[DFT-PBEsol] rock-salt AlSb: unit cell volume (Z = 4) = 184.3 Å³, volume per atom = 23.04 Å³
[DFT-r2SCAN] LiDyW2O8 [P2/c]: unit cell volume = 289.9 Å³, number of formula units Z = 2
[rVV10] WMoS2Se2 [P2/m, #10]: unit cell volume = 239.4 Å³, number of formula units Z = 2
[SevenNet-0 (machine-learned potential)] TiWSi4 [Amm2]: unit cell volume (12 atoms) = 169.5 Å³